Calculated properties

[r2SCAN meta-GGA] SnSiGe2 (P3m1): cell volume (4 atoms) = 99.77 Å³
[PET-MAD-S 1.6 (machine-learned potential)] TaWN2 (#26): unit-cell volume (8 atoms) = 83.52 Å³
[r2SCAN meta-GGA] Sc6ZrN7 (#148): volume of the unit cell (hexagonal axes) = 480.9 Å³, number of atoms in the cell = 42
[r2SCAN meta-GGA] NaCd12In (#174): cell volume V = 309.5 Å³, number of atoms in the cell = 14, volume per atom = 22.11 Å³
[PET-OMat-S (machine-learned potential)] Ti2Ni2AlSb (#160): volume of the conventional unit cell (hexagonal axes, 18 atoms) = 297.8 Å³
[WC] Co2Al13Cd (#38): volume of the unit cell (Z = 2) = 516.1 Å³
[SevenNet-l3i5 (machine-learned potential)] AlGa3O6 (Pm): volume of the unit cell (10 atoms) = 103.3 Å³
[r²SCAN+rVV10] KH2AsO4 (Fdd2): volume of the unit cell (Z = 8) = 810.2 Å³, volume per atom = 12.66 Å³
[DFT (PBEsol)] SrLuCuSe2S (#36): unit cell volume (Z = 4) = 532.3 Å³
[DFT (PBE)] V4MnGeSi2 (#140): unit cell volume = 418.9 Å³, number of atoms in the cell = 32
[SevenNet-l3i5+D3(BJ) (machine-learned potential)] ilmenite-type MgGeO3 (#148): cell volume (hexagonal axes, 30 atoms) = 296.2 Å³
[PET-OMat-S (machine-learned potential)] CoCuAl (#107): cell volume (Z = 2) = 71.65 Å³
[optPBE-vdW] Ta5W (C2/m): volume of the unit cell (12 atoms) = 215.7 Å³
[DFT-LDA] Ta6GaSi (#200): unit cell volume (8 atoms) = 130.4 Å³
[r²SCAN+rVV10] KGaSb4 (#62): cell volume V (24 atoms) = 778.6 Å³
[DFT (PBEsol)] La5AuS8 (#82): unit cell volume (Z = 2) = 631.5 Å³